DFT results

When CoNiGeSi (Pm) is calculated with PET-OMat-S (machine-learned potential), the unit cell volume is 203.2 Å³, the number of atoms in the cell is 16 and the volume per atom is 12.70 Å³.